| Compound | Symmetry | Case | Method | Remark | Result | experiment |
|---|---|---|---|---|---|---|
| SnTe (tin telluride) | P63/mmc, No. 194 | - | r2SCAN | - | calculated band gap 0.0 eV | SnTe (NaCl type, Fm-3m): band gap = 0.18 eV (at L) |
| CuPd3Se6 | R3, No. 146 | - | r2SCAN | - | width of hyperbolic range 0.00 eV; mean interband ε2 from 800 to 2500 nm 54 | - |
| Zn4BeS5 | I-4m2, No. 119 | - | r2SCAN | - | rms displacement along one axis at 298 K (Zn) 0.098 Å; rms displacement along one axis at 298 K (Be) 0.096 Å; rms displacement along one axis at 298 K (S) 0.085 Å | - |
| Ti2N2O | Cmc21, No. 36 | - | PBEsol | - | calculated smallest direct gap 2.185 eV | - |
| TiV2C2 | R-3m, No. 166 | - | SG4 | - | lowest optical phonon at the zone centre (negative if imaginary) 165.9 cm⁻¹ | - |
| RaYAuSe3 | Cmcm, No. 63 | - | r2SCAN+rVV10 | - | calculated least direct gap 1.62 eV; calculated band gap with spin-orbit coupling 1.49 eV | - |
| HfSiO4 | I41/amd | Ti on Hf's site next to a vacancy of Hf | HSE06 | Ti_Hf–v_Hf(-4) may not be converged; Ti_Hf–v_Hf(-5) may not be converged | transition level above valence band (-4/-5) 5.55 eV; transition level below conduction band (-4/-5) 1.69 eV | - |
| NiSb2 contact to ZnTe(001) | - | - | r2SCAN with HSE06 band edges | this method failed its lab check | electron barrier 1.57 eV; hole barrier 0.39 eV | - |
| K3AuSe2 | R-3c, No. 167 | - | r2SCAN+rVV10 | - | isochoric specific heat at 298 K 0.308 J/(g K) | - |
| Au6Ga2Ge | C2/m, No. 12 | - | r2SCAN | - | quadrupole coupling size (Ge) 25.8 MHz; highest NQR line (Ge) 4.21 MHz | - |
| Fr2PdF5 | P4/mmm, No. 123 | +1% biaxial strain in the (001) plane, other dimensions held | MS-B86bl | - | density of states within about 0.2 eV of the Fermi level 0.072 states/eV per atom | - |
| Sc3Ni8Sn | R3m, No. 160 | - | r2SCAN | - | nearest neighbours (Ni–Ni) 2.40 Å; nearest neighbours (Sc–Ni) 2.79 Å; nearest neighbours (Ni–Sn) 2.81 Å | - |
| YMgInAl | Pmmm, No. 47 | - | r2SCAN | - | shear modulus 51.7 GPa; Young's modulus 122 GPa; Poisson ratio 0.18; density 4.73 g/cm³; hydrostatic bulk modulus 62.5 GPa; universal anisotropy index 0.13 | - |
| InGaZnO4 (IGZO) | P2/m, No. 10 | Si_Ga–V_In center, an ordered alloy | r2SCAN | Si_Ga–v_In(0) can rearrange into a lower defect; Si_Ga–v_In can rearrange into a lower defect | metastable transition level above valence band (0/-1) 0.19 eV | - |
| RuAl2Sn4 | C2, No. 5 | - | r2SCAN | - | density 5.73 g/cm³; energy above competing phases 24 meV/atom; cohesive energy 4.09 eV/atom; states at Fermi level 0.06 per eV per atom | - |
| Zr2Pd9Te | P4/mmm, No. 123 | - | r2SCAN | - | electrons per atom (filled shells, Zr 4d) 2.7; band centre from the Fermi level (filled shells, Zr 4d) -3.25 eV; electrons per atom (filled shells, Pd 4d) 9.3; band centre from the Fermi level (filled shells, Pd 4d) -3.04 eV; electrons per atom (filled shells, Te 5s) 1.8; band centre from the Fermi level (filled shells, Te 5s) -12.15 eV | - |